With a learned potential, harmonic, on a structure that the potential relaxed and DFT didn't, we obtain for Zr2Be2In (P4/mbm, #127) an edge ratio ν_high/ν_low of the lowest-lying vibrational band gap predicted by an ML potential (1 for a gapless spectrum) of 1.95, a MLIP zero-point energy E_ZPE of 50.5 meV per atom and a vibrational entropy at 298 K by a learned potential of 123.0 J/(mol K).